First-principles data

r²SCAN with HSE06 band edges run on alpha-BaZn2As2 (Pnma), As vacancy, site 4c at 0.35 0.25 0.04, in the growth that favours it most (remark: further charges may be stable) finished: formation energy (E_F = E_g/2) = 1.87 eV
DFT-r2SCAN run on CDyRu2Si (Cmcm, No. 63), (1 0 0) facet, terminated by CDyRu2Si over CDyRu2Si finished: mean tensile surface stress (τ_11 + τ_22)/2 = 1.3 N/m
PET-MAD-S 1.6 (machine-learned potential) run on BeGeNa2S4 (I-4, No. 82) finished: elastic tensor component C11 = 90.84 GPa, elastic tensor component C12 = 29.16 GPa, elastic tensor component C13 = 34.18 GPa, elastic tensor component C33 = 38.38 GPa, elastic tensor component C44 = 28.56 GPa, frequency of the highest optical mode at Γ in the computed cell = 547.4 1/cm
DFT-r2SCAN run on yavapaiite-type BaGeO8P2 (C2/m, No. 12), (1 1 -2) facet, terminated by O over O and 2 O finished: energy of occupied surface states above the valence band maximum = 0.54 eV, unoccupied surface-state depth (E_c − E_ss) = 0.32 eV, mean tensile surface stress (τ_11 + τ_22)/2 = 1.4 N/m
DFT-r2SCAN run on CoFePd4 (C2/m, No. 12) finished: per-atom electron population of the occupied Fe(3d) states = 6.4, band center ε_3d − E_F of occupied Fe states = -3.74 eV, per-atom electron population of the occupied Co(3d) states = 7.6, band center ε_3d − E_F of occupied Co states = -2.74 eV, per-atom electron population of the occupied Pd(4d) states = 9.3, band center ε_4d − E_F of occupied Pd states = -3.04 eV
r²SCAN+rVV10 with HSE06 band edges run on Ba3OSb2 (Pbam, No. 55), substitutional N impurity at the O site (remark: further charges may be stable) finished: (0/-) CTL above the VBM = 0.43 eV, (0/-) CTL below the CBM = 0.53 eV
DFT-r2SCAN run on MoNbSi4 (P2, No. 3) finished: per-atom electron population of the occupied Nb(4d) states = 4.7, band center ε_4d − E_F of occupied Nb states = -3.02 eV, per-atom electron population of the occupied Mo(4d) states = 5.6, band center ε_4d − E_F of occupied Mo states = -3.11 eV, per-atom electron population of the occupied Si(3p) states = 2.6, band center ε_3p − E_F of occupied Si states = -4.66 eV
r²SCAN+rVV10 shifted to the HSE06 gap run on LaPm2Rb3S6 (C2/m, No. 12) finished: refractive index along c* at a wavelength of 589 nm = 2.16, index of refraction for b-polarized light (589 nm) = 2.29, refractive index for 589 nm light polarised parallel to the a-axis = 2.29
DFT-PBEsol run on C6Hf4MoNb (C2/m, No. 12) finished: formation enthalpy = -0.79 eV/atom
DFT-r2SCAN run on Cu5SnU (P6_3/mmc, No. 194) finished: DOS at E_F with SOC = 0.41 per eV per atom
DFT-r2SCAN run on CaLa2ZrO6 (R3) finished: theoretical band gap = 4.96 eV
DFT-r2SCAN run on Co5Ni5Pt2 (C2/m, No. 12) finished: N_3d(E_F) of Co in states/(eV·Co atom) = 0.62, N_3d(E_F) of Ni in states/(eV·Ni atom) = 0.57, N_5d(E_F) of Pt in states/(eV·Pt atom) = 0.33